Computed values

Ba2MgAs2 in Cmc21; DFT-LDA; volume of the unit cell (Z = 4): 618.4 Å³
BaCaNb2O6 in Imm2; DFT (PBEsol); volume of the unit cell: 263.9 Å³; number of formula units Z: 2
MnAlSi in Fdd2; r²SCAN+rVV10; volume of the unit cell: 294.5 Å³; number of atoms in the cell: 24; volume per atom: 12.27 Å³
NiFeCr4S8 in F-43m; r2SCAN meta-GGA; volume of the unit cell: 966.0 Å³; number of formula units Z: 4; volume per atom: 17.25 Å³
Ba3Ni4P4H2 in I4/mmm; r2SCAN meta-GGA; volume of the unit cell (Z = 2): 478.1 Å³
Hf4CN3 in Cmmm; PET-OMat-S (machine-learned potential); volume of the unit cell: 190.2 Å³; number of formula units Z: 2
C3GeSi6 in R3m; DFT (PBE); volume of the unit cell (hexagonal axes): 431.7 Å³; number of formula units Z: 3; volume per atom: 14.39 Å³
sarcopside Fe3(PO4)2 in P21/c; r²SCAN+U; volume of the unit cell (26 atoms): 303.7 Å³
NaNbO3 in Pm; SevenNet-0 (machine-learned potential) (remark: doubtful); volume of the unit cell: 65.79 Å³; number of formula units Z: 1; volume per atom: 13.16 Å³
LaPdIn2 in Cmcm; DFT (PBEsol); volume of the unit cell (Z = 4): 368.2 Å³
CaNi2Cu3 in Cmmm; r2SCAN meta-GGA; volume of the unit cell (Z = 2): 168.2 Å³
Al2SeSCl2 in Pm; PET-OMAD-S+D3(BJ) (machine-learned potential); volume of the unit cell: 139.3 Å³; number of atoms in the cell: 6
LuKO2 in R-3m; N12; volume of the unit cell (hexagonal axes): 210.8 Å³; number of formula units Z: 3
Al6SbPAs4 in Cm; DFT (PBEsol); volume of the unit cell: 562.7 Å³; number of atoms in the cell: 24
Ti in P6/mmm; PBE+rVV10L; volume of the unit cell (3 atoms): 50.82 Å³
Sc3PdNi2 in P4/mmm; r2SCAN meta-GGA; volume of the unit cell: 98.05 Å³; number of atoms in the cell: 6; volume per atom: 16.34 Å³
Cs2KHSe2O8 in C2/m; r2SCAN meta-GGA; volume of the unit cell (28 atoms): 512.4 Å³; volume per atom: 18.30 Å³
Cd2P2O7 in C2/m; r2SCAN meta-GGA; volume of the unit cell (Z = 2): 274.6 Å³
Ag4Au3Sn2 in C2/m; r2SCAN meta-GGA; volume of the unit cell: 336.8 Å³; number of formula units Z: 2; volume per atom: 18.71 Å³
V2Zn9Al3 in P-3m1; DFT (PBE); volume of the unit cell (14 atoms): 225.1 Å³
ZrSe in I41md; r²SCAN+SOC; volume of the unit cell: 161.2 Å³; number of atoms in the cell: 8
TiTe5 in Cmmm; MACE-MPA-0 (machine-learned potential); volume of the unit cell (12 atoms): 358.2 Å³
IrAlF6 in R-3; PET-OMat-S (machine-learned potential); volume of the unit cell (hexagonal axes): 289.2 Å³; number of atoms in the cell: 24
SnGe7Se5TeS2 in Pm; rev-vdW-DF2; volume of the unit cell: 382.5 Å³; number of formula units Z: 1; volume per atom: 23.91 Å³
AgMg6ScS8 in Fm-3m; HSE06 hybrid DFT; volume of the unit cell (Z = 4): 1157 Å³
CaCu5 in P6/mmm; SevenNet-l3i5 (machine-learned potential); volume of the unit cell: 90.83 Å³; number of atoms in the cell: 6; volume per atom: 15.14 Å³
LaAgW2O8 in C2/m; vdW-DF-cx; volume of the unit cell (48 atoms): 660.7 Å³
Ca5(BO3)3F in Cm; r2SCAN meta-GGA; volume of the unit cell: 452.2 Å³; number of atoms in the cell: 36
Cd3Zn7Al4Se15 in Cm; r2SCAN meta-GGA; volume of the unit cell (58 atoms): 1434 Å³
CaZnTe2 in R-3m; PET-OMat-S (machine-learned potential); volume of the unit cell (hexagonal axes, 12 atoms): 341.7 Å³; volume per atom: 28.48 Å³
Rh2InGe3 in Fmm2; AM05; volume of the unit cell (Z = 4): 391.3 Å³
VNO in P21/c; DFT-LDA; volume of the unit cell: 102.8 Å³; number of atoms in the cell: 12